Q: What does r2SCAN shifted to the HSE06 gap give for TiVSe$_3$ in R-3?
A: The refractive index at 589 nm (across c) is 2.83 and the refractive index at 589 nm (along c) is 3.47.